Computed values

Compound	Space group	Case	Functional	Result
GaPtSc	P-6m2, No. 187	-	PET-MAD-S 1.6 (machine-learned potential)	Voigt–Reuss–Hill shear modulus 47.69 GPa; polycrystalline Young's modulus (Hill) 126.1 GPa; elastic modulus C11 239.1 GPa; elastic modulus C12 137.5 GPa; elastic modulus C13 72.09 GPa; elastic modulus C33 123.3 GPa
CdZn3S3Se	Cm	on the lattice of MgZn3S3Se	PBEsol	Voigt–Reuss–Hill shear modulus 25.63 GPa; polycrystalline Young's modulus (Hill) 69.23 GPa; Poisson's ratio (Voigt–Reuss–Hill average) 0.350; polycrystalline longitudinal sound velocity 4.804 km/s; vt (polycrystal) 2.306 km/s
LaAlS2	Pmn21	-	HISS	Voigt–Reuss–Hill shear modulus 44.81 GPa; polycrystalline Young's modulus (Hill) 103.3 GPa; highest Γ-point phonon frequency of the simulation cell 439.0 1/cm; Poisson's ratio (Voigt–Reuss–Hill average) 0.153; polycrystalline longitudinal sound velocity 4.987 km/s; vt (polycrystal) 3.192 km/s
Ca3Cu2O5	Immm	-	SevenNet-l3i5 (machine-learned potential)	Voigt–Reuss–Hill shear modulus 58.45 GPa; polycrystalline Young's modulus (Hill) 149.0 GPa; Poisson's ratio (Voigt–Reuss–Hill average) 0.275; polycrystalline longitudinal sound velocity 6.579 km/s; vt (polycrystal) 3.667 km/s; Debye temperature ΘD from the average sound velocity 523.7 K
CsS3Si	P-1, No. 2	-	PBEsol	Voigt–Reuss–Hill shear modulus 11.93 GPa; polycrystalline Young's modulus (Hill) 30.72 GPa; Poisson's ratio (Voigt–Reuss–Hill average) 0.288; polycrystalline longitudinal sound velocity 3.580 km/s; vt (polycrystal) 1.954 km/s
Cu4MgTi3	R-3m, No. 166	-	SevenNet-0 (machine-learned potential)	Voigt–Reuss–Hill shear modulus 23.09 GPa; polycrystalline Young's modulus (Hill) 64.30 GPa; elastic modulus C11 139.4 GPa; elastic modulus C12 85.32 GPa; elastic modulus C13 78.25 GPa; elastic modulus C33 136.8 GPa